First-principles data

We ran DFT-r2SCAN on amorphous iron-chromium-boron (66 at.% Fe, 9 at.% Cr and 25 at.% B) (remark: a learned potential made the glass) and found that its volumetric mass density is 7.127 g/cm^3, its mean coordination number is 12.0, its bond length averaged over all bonds is 2.449 Å and its formation energy is 0.0393 eV/atom. When Fr₂AuBr₇ (#139) is calculated with r²SCAN+rVV10 shifted to the HSE06 gap, the static refractive index n(0) is 2.39, the ε_inf is 5.72, the refractive index at a wavelength of 589 nm is 3.35, the birefringence in the long-wavelength limit is 0.222, the birefringence Δn at 589 nm is 0.437 and the E_onset (direct absorption, α = 1/μm) is 2.03 eV. We ran DFT-HSE06 on Cs₃Cu₂HgCl₉ (#164) and found that its largest magnitude of the magnetisation integrated over one Cu-centred atomic sphere is 0.68 μB. When Sr₂MnNbO₆ (#12) is calculated with r²SCAN+U, the manganese 3d occupation number per atom is 4.9, the centroid of the occupied Mn 3d PDOS (E_VBM = 0) is -4.16 eV, the niobium 4d occupation number per atom is 2.6, the centroid of the occupied Nb 4d PDOS (E_VBM = 0) is -5.00 eV, the oxygen 2p occupation number per atom is 5.1 and the centroid of the occupied O 2p PDOS (E_VBM = 0) is -3.49 eV.